Calculated properties

With r2SCAN, we obtain for Nb3Zn3C (space group Fd-3m) a shear modulus μ of 115 GPa, an E-modulus of 284 GPa, a Poisson ratio of 0.23, a crystallographic density Dx of 8.04 g/cc, an incompressibility K of 175 GPa and an A^U of 0.05.

Calculations on Sc4TiAl3 (space group P4/mmm) with r2SCAN yield a shear modulus μ of 50.0 GPa, an E-modulus of 124 GPa, a Poisson ratio of 0.24, a crystallographic density Dx of 3.23 g/cc, an incompressibility K of 79.7 GPa and an A^U of 2.5.

Calculations on Fe2Pd3 (space group Cmcm) with r2SCAN yield a shear modulus μ of 43.2 GPa, an E-modulus of 119 GPa, a Poisson ratio of 0.38, a crystallographic density Dx of 10.1 g/cc, an incompressibility K of 170 GPa and an A^U of 2.9.

With r2SCAN, we obtain for Mg2Rh4In2B (space group I4/mmm) a shear modulus μ of 57.2 GPa, an E-modulus of 151 GPa, a Poisson ratio of 0.32, a crystallographic density Dx of 8.56 g/cc, an incompressibility K of 142 GPa and an A^U of 0.66.

With r²SCAN+rVV10, we obtain for ScSb3S6 (space group P21/m) a shear modulus μ of 18.8 GPa, an E-modulus of 47.8 GPa, a Poisson ratio of 0.27, a crystallographic density Dx of 4.28 g/cc, an incompressibility K of 31.9 GPa and an A^U of 1.8.

Calculations on TmAgW2O8 (space group C2/m) with r2SCAN yield a shear modulus μ of 46 GPa and an E-modulus of 124 GPa.

Calculations on Ag2MgF4 (space group Cmmm) with r2SCAN yield a shear modulus μ of 15.3 GPa, an E-modulus of 42.2 GPa, a Poisson ratio of 0.38, a crystallographic density Dx of 4.74 g/cc, an incompressibility K of 57.5 GPa and an A^U of 1.3.

With r2SCAN, we obtain for Zr3RuZn2 (space group P4/mmm) a shear modulus μ of 58.0 GPa, an E-modulus of 152 GPa, a Poisson ratio of 0.31, a crystallographic density Dx of 7.78 g/cc, an incompressibility K of 134 GPa and an A^U of 0.33.